Ta4AlC3 MAX phase, boron in an interstitial position / r²SCAN (remark: with one C atom pushed out of its site, with the framework broken) / binding energy of an extra boron atom to the host lattice: -1.42 eV